First-principles data

We ran r2SCAN on SrYSnSb₃ [Pm] and found that its total magnetic moment is 0.00 μB per formula unit.
When TiCo₆Ge₆ [P6/mmm] is calculated with PBE, the total magnetic moment is 0.15 μB per formula unit.
When Si₄TeS₂ [Pmn2₁] is calculated with r2SCAN+rVV10, the total magnetic moment is 0.00 μB per formula unit.
When TlCu₆O₈Br [Fm3̄m] is calculated with r2SCAN, the total magnetic moment is 1.99 μB per formula unit.
We ran r2SCAN on Lu₂AsH₃ [P3̄m1] and found that its total magnetic moment is 0.00 μB per formula unit.
We ran WC on CdSrCrBiSe₆ [F4̄3m] (remark: another spin order may be lower) and found that its total magnetic moment is 2.63 μB per formula unit.
We ran r2SCAN on TaPt₂B [P6₂22] and found that its total magnetic moment is 0.00 μB per formula unit.
We ran AM05+U on uranium oxytelluride (UOTe) [P4/nmm] and found that its total magnetic moment is 2.02 μB per formula unit.
When AgHgPb₄ [I422] is calculated with r2SCAN, the total magnetic moment is 0.00 μB per formula unit.
We ran r2SCAN on chromium tantalate (CrTaO₄) [I4₁md] and found that its total magnetic moment is 0.00 μB per formula unit.
We ran r2SCAN on Dy₃YSe₆ [R3̄] (remark: 4f moments left out) and found that its total magnetic moment is 0.00 μB per formula unit.
We ran r2SCAN on CaPdCu4 [P-6m2] and found that its total magnetic moment is 0.00 μB per formula unit.